Within r2SCAN shifted to the HSE06 gap, BaRb4Si3O9 (Ama2) is found to have a refractive index at 589 nm (along a) of 1.63, a refractive index at 589 nm (along b) of 1.63 and a refractive index at 589 nm (along c) of 1.64.